{"compound": "rhombohedral CuK5Sb2", "space_group": "R-3m", "method": "PBEsol", "volume of the conventional unit cell (hexagonal axes) [Å³]": 832.3, "number of formula units Z": 3}
{"compound": "BaSiF6", "space_group": "P2/m", "method": "PET-MAD-S 1.6 (machine-learned potential)", "unit-cell volume (8 atoms) [Å³]": 109.5}
{"compound": "B1 NY", "method": "LDA", "unit cell volume [Å³]": 111.3, "number of formula units Z": 4}
{"compound": "monoclinic In2N5Sc2Y", "space_group": "C2/c", "method": "PBEsol", "unit cell volume [Å³]": 495.9, "number of formula units Z": 4}
{"compound": "orthorhombic Mg2PdSr", "space_group": "Cmcm", "method": "r2SCAN", "cell volume V [Å³]": 405.9, "number of formula units Z": 4, "volume per atom [Å³]": 25.37}
{"compound": "tetragonal Cu6NbO8", "space_group": "I422", "method": "r2SCAN", "unit cell volume [Å³]": 380.7, "number of atoms in the cell": 30}
{"compound": "tetragonal AsCuKO4", "space_group": "I-4", "method": "r2SCAN", "cell volume V [Å³]": 210.3, "number of formula units Z": 2, "volume per atom [Å³]": 15.02}
{"compound": "cubic LiPd2Si", "space_group": "Fm-3m", "method": "PBEsol", "unit-cell volume (16 atoms) [Å³]": 203.0, "volume per atom [Å³]": 12.69}
{"compound": "tetragonal CsIO4", "space_group": "I4_1/a", "method": "r2SCAN+rVV10", "unit cell volume (24 atoms) [Å³]": 498.5}
{"compound": "TaPtSi", "space_group": "P21/m", "method": "PBE", "unit cell volume [Å³]": 277.2, "number of atoms in the cell": 18}
{"compound": "orthorhombic HfSi2", "space_group": "Fddd", "method": "r2SCAN", "cell volume V [Å³]": 383.7, "number of formula units Z": 8}
{"compound": "tetragonal Ge2Si", "space_group": "I4/mmm", "method": "PBE", "unit cell volume (6 atoms) [Å³]": 112.3}
{"compound": "hexagonal CaHfO3", "space_group": "P6_3/mmc", "method": "r2SCAN", "unit cell volume [Å³]": 419.6, "number of atoms in the cell": 30}
{"compound": "cubic GeO4Ti2", "space_group": "Fd-3m", "method": "SevenNet-l3i5 (machine-learned potential)", "unit cell volume (Z = 8) [Å³]": 686.4}
{"compound": "monoclinic CoCrNi3", "space_group": "Cm", "method": "MEAM (force field)", "cell volume V (10 atoms) [Å³]": 111.0}
{"compound": "orthorhombic As3Ga5InSb3", "space_group": "Pmm2", "method": "LDA", "cell volume V [Å³]": 308.8, "number of atoms in the cell": 12}
{"compound": "cubic MnNi7", "space_group": "Fm-3m", "method": "SevenNet-l3i5 (machine-learned potential)", "cell volume V (32 atoms) [Å³]": 350.7}
{"compound": "cubic F6K2NNa", "space_group": "Fm-3m", "method": "PBEsol", "cell volume [Å³]": 510.4, "number of formula units Z": 4}
{"compound": "orthorhombic Ir2RuW", "space_group": "Cmcm", "method": "OFR2", "unit cell volume [Å³]": 227.1, "number of formula units Z": 4}
{"compound": "trigonal In2S5Zn2", "space_group": "P3m1", "method": "r2SCAN+rVV10", "volume of the unit cell (9 atoms) [Å³]": 196.1}
{"compound": "tetragonal SSe2TeZn4", "space_group": "P-4m2", "method": "PBEsol+U+SOC", "volume of the unit cell [Å³]": 184.5, "number of formula units Z": 1}
{"compound": "triclinic CF5NS2", "space_group": "P-1", "method": "r2SCAN+D3(BJ)", "conventional cell volume [Å³]": 257.0, "number of atoms in the cell": 18}
{"compound": "Ta2TeSe2", "space_group": "C2/m", "method": "r2SCAN+rVV10", "volume of the unit cell (Z = 4) [Å³]": 467.8, "volume per atom [Å³]": 23.39}
{"compound": "anatase (O2Ti)", "method": "r2SCAN+rVV10", "unit cell volume [Å³]": 135.8, "number of formula units Z": 4, "volume per atom [Å³]": 11.32}
{"compound": "monoclinic AlB2GaP4", "space_group": "Cm", "method": "PBEsol", "unit-cell volume [Å³]": 247.4, "number of formula units Z": 2, "volume per atom [Å³]": 15.47}
{"compound": "orthorhombic BaGe2La", "space_group": "Cmcm", "method": "MACE-MPA-0 (machine-learned potential)", "unit cell volume (Z = 4) [Å³]": 486.0, "volume per atom [Å³]": 30.37}
{"compound": "monoclinic SSeW", "space_group": "Cm", "method": "GFN1-xTB (tight binding)", "volume of the conventional unit cell (Z = 6) [Å³]": 320.3}
{"compound": "In4AlN5", "space_group": "R3m", "method": "HSE06", "cell volume V (hexagonal axes, 30 atoms) [Å³]": 432.9, "volume per atom [Å³]": 14.43}
{"compound": "monoclinic ordered Al1.5Ga0.5Se3", "space_group": "Cm", "method": "HSE06", "unit cell volume [Å³]": 560.1, "number of atoms in the cell": 20, "volume per atom [Å³]": 28.01}
{"compound": "Pt4NiGa", "space_group": "Cmmm", "method": "r2SCAN", "cell volume V [Å³]": 171.5, "number of formula units Z": 2, "volume per atom [Å³]": 14.29}
{"compound": "cubic FeTl12", "space_group": "Im-3", "method": "SevenNet-l3i5 (machine-learned potential)", "cell volume V (Z = 2) [Å³]": 796.0, "volume per atom [Å³]": 30.62}
{"compound": "simple cubic Sn", "method": "optB86b-vdW", "unit-cell volume [Å³]": 28.68, "number of atoms in the cell": 1}